## HfPt₄Sb₄Ti₂ (space group C2)
PBEsol results
remark: doubtful: it relaxed to a cell whose proportions differ from the given one's by over 8%
unit-cell volume: 472.6 Å³
number of atoms in the cell: 22
volume per atom: 21.48 Å³

## BiCa₄OP (space group I4mm)
PET-MAD-S 1.6 (machine-learned potential) results
volume of the unit cell: 340.3 Å³
number of formula units Z: 2

## CaLi (space group P4/mmm)
PBEsol results
cell volume (2 atoms): 61.20 Å³
volume per atom: 30.60 Å³

## CuTiZn₆ (space group Amm2)
r2SCAN results
cell volume V (16 atoms): 225.9 Å³
volume per atom: 14.12 Å³

## BaSnSr (space group F4̄3m)
LDA results
unit cell volume (Z = 4): 516.4 Å³

## AlFeTi (space group Cmcm)
r2SCAN results
unit cell volume: 344.4 Å³
number of atoms in the cell: 24

## Hf₅WZn₂ (space group I4/mmm)
HISS results
unit cell volume (Z = 2): 311.2 Å³
volume per atom: 19.45 Å³

## Ag₂₅Bi₃O₁₈ (space group P3̄)
r2SCAN results
cell volume V (Z = 1): 730.0 Å³

## Lu₃O (space group P6₃/mcm)
r2SCAN results
cell volume (8 atoms): 171.8 Å³

## GaInSe₂Te₂ (space group P1)
r2SCAN results
volume of the conventional unit cell (12 atoms): 360.3 Å³

## Mo3ReS8 (space group Pmm2)
GFN1-xTB (tight binding) results
remark: doubtful: it relaxed to a cell whose proportions differ from the given one's by over 8%
unit cell volume (Z = 1): 212.9 Å³

## Ru2CoNiAl4 (space group Cmmm)
r2SCAN results
unit cell volume: 198.8 Å³
number of atoms in the cell: 16

## ThTl₃ (space group Pm3̄m)
r2SCAN results
unit cell volume: 111.0 Å³
number of atoms in the cell: 4

## Rh₆Ti₃Zr (space group P2₁/m)
r2SCAN results
volume of the conventional unit cell: 300.2 Å³
number of atoms in the cell: 20
volume per atom: 15.01 Å³

## MgS₄SiTl₂ (space group I4̄2m)
PBEsol results
cell volume: 369.8 Å³
number of atoms in the cell: 16

## BaSrTi2O6 (space group Fm-3m)
PBE+U results
cell volume V: 513.5 Å³
number of atoms in the cell: 40

## RuTaTi₂ (space group P4/mmm)
r2SCAN results
conventional cell volume: 63.73 Å³
number of atoms in the cell: 4

## CdH₆Pb₂ (space group I4/mmm)
SCAN+rVV10 results
unit-cell volume: 224.4 Å³
number of atoms in the cell: 18

## Li₃Na₂O₅Sb (space group Cm)
PBEsol results
volume of the unit cell: 247.0 Å³
number of atoms in the cell: 22

## O₅RhSr₂ (space group P2₁2₁2₁)
r2SCAN results
volume of the conventional unit cell (Z = 4): 430.1 Å³

## O₉Sr₃Y₄ (space group R3)
SevenNet-0 (machine-learned potential) results
volume of the unit cell (hexagonal axes, 48 atoms): 795.3 Å³

## BiCu3Mg2O6 (space group R-3c)
r2SCAN results
unit cell volume (hexagonal axes): 903.6 Å³
number of atoms in the cell: 72

## C₄OsSc₄ (space group Pmmm)
r2SCAN results
cell volume: 117.7 Å³
number of formula units Z: 1
volume per atom: 13.08 Å³

## Co5Ge (space group Cmmm)
r2SCAN results
volume of the unit cell: 136.0 Å³
number of atoms in the cell: 12